- 4Ha-tantalum diselenide, substitutional Ru on the Ta site (Ru(Ta)) (site 1 of 3), site fraction 1/16: HSE12s (remark: doubtful: the cells may differ in a second way, such as a distortion that only some of them made, so their differences needn't come from the stated change) density of states within about 0.4 eV of the Fermi level 0.391 states/eV per atom
- cubic FeTa3 in Pm-3n, no. 223, substitutional W on the Ta site (W(Ta)), site fraction 1/24: PBEsol density of states within about 0.4 eV of the Fermi level 0.729 states/eV per atom
- monoclinic In2AlCu3Ag6 in C2/m, no. 12: PBEsol density of states within about 0.4 eV of the Fermi level 0.294 states/eV per atom
- tetragonal AuPd2Fe in P4/mmm, no. 123, 120° magnetic spiral: LDA density of states within about 0.4 eV of the Fermi level 0.832 states/eV per atom, largest spin moment on one atom 2.888 μB, energy relative to the parallel start 89.71 meV per Fe atom
- cubic Al4Pd3Ru in Im-3m, no. 229: WC density of states within about 0.4 eV of the Fermi level 0.434 states/eV per atom
- trigonal Sn3Cu3Pd4Ni2 in P3m1, no. 156, at 6 gigapascals: PBEsol density of states within about 0.4 eV of the Fermi level 0.458 states/eV per atom
- trigonal In5AgY3 in P31m, no. 157: vdW-DF density of states within about 0.4 eV of the Fermi level 0.461 states/eV per atom
- La3Y12Sc in P4/mmm, neutral Y vacancy (site 1 of 5), 32-atom cell: PBEsol density of states within about 0.4 eV of the Fermi level 1.613 states/eV per atom
- cubic dititanium carbide: AM05 density of states within about 0.4 eV of the Fermi level 0.533 states/eV per atom
- monoclinic AuCuAgI2Br2 in C2, no. 5, 1/1 SL: PBEsol density of states within about 0.4 eV of the Fermi level 0.726 states/eV per atom
- tetragonal Pd3Pt5 in P4/mmm, no. 123, neutral missing Pd atom (V(Pd)) (site 2 of 2), 32-atom host supercell: r2SCAN+SOC density of states within about 0.4 eV of the Fermi level 1.372 states/eV per atom
- Ca5GaGe2 in I4/mcm: r2SCAN+SOC (remark: doubtful: the average over energy may be far from the value at the Fermi level itself, and can even change the other way) density of states within about 0.4 eV of the Fermi level 0.596 states/eV per atom
- trigonal IrWNbO9 in P3, no. 143, neutral H at an interstitial site (H(i)), 36-atom host supercell: GAM density of states within about 0.4 eV of the Fermi level 0.361 states/eV per atom
- trigonal Mo2TiWS8 in P3m1, no. 156: HISS density of states within about 0.4 eV of the Fermi level 0.075 states/eV per atom
- VPt3Se6Te2 in P3m1, +1% uniaxial strain along [11-20]: r2SCAN+D3(BJ) (remark: doubtful: the cells may differ in a second way, such as a distortion that only some of them made, so their differences needn't come from the stated change) density of states within about 0.4 eV of the Fermi level 0.345 states/eV per atom
- VCrPd14 in P4/mmm: TASK density of states within about 0.4 eV of the Fermi level 1.100 states/eV per atom, spin polarisation near the Fermi level 38.64 %, largest spin moment on one atom 3.667 μB
- monoclinic W2NbS3Te3 in Cm, no. 8, neutral missing S atom (V(S)) (site 2 of 3), 27-atom host supercell: r2SCAN density of states within about 0.4 eV of the Fermi level 0.372 states/eV per atom
- A15 PtMo3 in Pm-3n, no. 223, substitutional Sc on the Mo site (Sc(Mo)), site fraction 1/24: HISS density of states within about 0.4 eV of the Fermi level 0.632 states/eV per atom
- Sc2PBi in R-3m, neutral H interstitial, 28-atom cell: PBEsol density of states within about 0.4 eV of the Fermi level 0.506 states/eV per atom
- GdAgCu4 in F-43m, neutral Ag-on-Cu antisite, 24-atom cell: HSE12s density of states within about 0.4 eV of the Fermi level 0.359 states/eV per atom, spin polarisation near the Fermi level -14.66 %, net spin moment of the cell 29.83 μB, largest spin moment on one atom 7.158 μB
- TiPd2 in I4/mmm, Ge substituting for Pd, 1 in 18: PBEsol density of states within about 0.4 eV of the Fermi level 0.580 states/eV per atom
- ZrPd14Sn in P4/mmm: MS-PBEl density of states within about 0.4 eV of the Fermi level 0.997 states/eV per atom
- orthorhombic Pd3B in Pnma, no. 62, substitutional Pt on the Pd site (Pt(Pd)) (13-fold site), site fraction 1/24: HSE03 density of states within about 0.4 eV of the Fermi level 0.292 states/eV per atom
- orthorhombic Ir3RuSi2 in Pmc2_1, no. 26, substitutional Pt on the Ir site (Pt(Ir)) (next to 6 Ir, 2 Ru and 5 Si), site fraction 1/12: HSE06 density of states within about 0.4 eV of the Fermi level 0.272 states/eV per atom